Computed values

monoclinic CuAlSeS in Cc, monoclinic; PBEsol; volume of the conventional unit cell: 313.3 Å³; number of formula units Z: 4
rhombohedral Pb4SnSe2Te3 in R-3m, rhombohedral; HSE06; volume of the conventional unit cell (hexagonal axes): 956.7 Å³; number of formula units Z: 3; volume per atom: 31.89 Å³
monoclinic Zn(OCN)2 in C2/m, monoclinic; r²SCAN+rVV10; volume of the conventional unit cell (Z = 2): 166.9 Å³
orthorhombic Ba3SSe2 in Immm, orthorhombic; TM; volume of the conventional unit cell (Z = 2): 417.0 Å³
monoclinic Mg2NbO3 in C2/m, monoclinic; PBEsol (remark: doubtful: it relaxed to a cell whose proportions differ from the given one's by over 8%); volume of the conventional unit cell: 118.7 Å³; number of formula units Z: 2; volume per atom: 9.892 Å³
Zr2CO in Pmma; SevenNet-0 (machine-learned potential); volume of the conventional unit cell (Z = 2): 102.8 Å³
tetragonal Pt3Cu in P4/mmm, tetragonal; MACE-MPA-0 (machine-learned potential); volume of the conventional unit cell (Z = 1): 59.06 Å³
tetragonal Y2AuGe2 in P4/mbm, tetragonal; r2SCAN; volume of the conventional unit cell (10 atoms): 213.2 Å³